Compound & Symmetry & Functional & Result \\
\hline
intermetallic Ru$_{3}$Co$_{2}$Al$_{5}$ & P4/mmm & PBEsol & volume of the conventional unit cell 124.8 Å³; number of atoms in the cell 10; volume per atom 12.48 Å³ \\
portlandite (Ca(OH)$_{2}$) & - & optB86b-vdW & volume of the conventional unit cell 53.30 Å³; number of formula units Z 1 \\
chromium tantalum oxide CrTaO$_{4}$ & Cmmm & r2SCAN+U & volume of the conventional unit cell 130.3 Å³; number of formula units Z 2 \\
spinel CdCr2Se4 & Fd-3m & vdW-DF-cx & volume of the conventional unit cell (56 atoms) 1235 Å³ \\